DFT results

Y2GaSn [Amm2] / DFT (r2SCAN) / unscreened plasma energy of free electrons 3.38 eV / least unscreened plasma energy over polarisations 2.00 eV / lowest plasmon 13.52 eV / sunlight absorbed by an opaque piece 53 % / daylight through a 10 nm film 31 % / width of hyperbolic range 0.00 eV
tetragonal ZrPd4Au3 [No. 139] / DFT (r2SCAN) / unscreened plasma energy of free electrons 3.48 eV / least unscreened plasma energy over polarisations 3.23 eV / sunlight absorbed by an opaque piece 40 % / daylight through a 10 nm film 14 % / width of hyperbolic range 0.00 eV / mean interband ε2 from 800 to 2500 nm 37
orthorhombic La3PtAu2 [No. 71] / DFT (r2SCAN) / unscreened plasma energy of free electrons 3.83 eV / least unscreened plasma energy over polarisations 3.67 eV / plasmonic quality −ε1/ε2 at 633 nm 1.8 / sunlight absorbed by an opaque piece 33 % / daylight through a 10 nm film 49 %
TiRh5Ga4 [P4/mmm] / DFT (r2SCAN) / unscreened plasma energy of free electrons 4.02 eV / least unscreened plasma energy over polarisations 3.94 eV / lowest plasmon 19.03 eV / sunlight absorbed by an opaque piece 45 % / daylight through a 10 nm film 24 % / width of hyperbolic range 0.00 eV
tetragonal ordered PdIn0.75Ga0.25 [No. 123] / DFT (r2SCAN) / unscreened plasma energy of free electrons 7.32 eV / least unscreened plasma energy over polarisations 6.70 eV / lowest plasmon 12.14 eV / plasmonic quality −ε1/ε2 at 633 nm 0.57 / sunlight absorbed by an opaque piece 30 % / daylight through a 10 nm film 43 %
Y2Rh5ZnGe2 [P4/mbm] / DFT (r2SCAN) / unscreened plasma energy of free electrons 2.83 eV / least unscreened plasma energy over polarisations 1.69 eV / lowest plasmon 12.62 eV / plasmonic quality −ε1/ε2 at 633 nm 0.12 / sunlight absorbed by an opaque piece 43 % / daylight through a 10 nm film 27 %
Zr3GeN2 [P63/mmc] / DFT (r2SCAN) / unscreened plasma energy of free electrons 4.14 eV / least unscreened plasma energy over polarisations 3.95 eV / lowest plasmon 15.39 eV / plasmonic quality −ε1/ε2 at 633 nm 0.65 / sunlight absorbed by an opaque piece 34 % / daylight through a 10 nm film 21 %
monoclinic Hf4C2N [No. 12] / DFT (r2SCAN) / unscreened plasma energy of free electrons 3.39 eV / least unscreened plasma energy over polarisations 3.21 eV / sunlight absorbed by an opaque piece 54 % / daylight through a 10 nm film 38 % / mean interband ε2 from 800 to 2500 nm 23
orthorhombic HfCoNiCu [No. 47] / DFT (r2SCAN) / unscreened plasma energy of free electrons 2.53 eV / least unscreened plasma energy over polarisations 2.22 eV / lowest plasmon 15.77 eV / sunlight absorbed by an opaque piece 40 % / daylight through a 10 nm film 12 % / width of hyperbolic range 0.00 eV
Sr3Cu2Ag4 [C2/m] / DFT (r2SCAN) / unscreened plasma energy of free electrons 4.96 eV / least unscreened plasma energy over polarisations 4.02 eV / lowest plasmon 7.22 eV / plasmonic quality −ε1/ε2 at 633 nm 0.54 / sunlight absorbed by an opaque piece 37 % / daylight through a 10 nm film 38 %
tetragonal Cu2MgAlTe4 [No. 121] / r²SCAN+rVV10 / unscreened plasma energy of free electrons 2.69 eV / least unscreened plasma energy over polarisations 2.41 eV / lowest plasmon 1.34 eV / width of clear window above plasmon 1.48 eV / sunlight absorbed by an opaque piece 72 % / daylight through a 10 nm film 88 %
monoclinic Mg8Pt2Au [No. 12] / DFT (r2SCAN) / unscreened plasma energy of free electrons 6.05 eV / least unscreened plasma energy over polarisations 5.41 eV / lowest plasmon 10.86 eV / plasmonic quality −ε1/ε2 at 633 nm 1.1 / sunlight absorbed by an opaque piece 24 % / daylight through a 10 nm film 28 %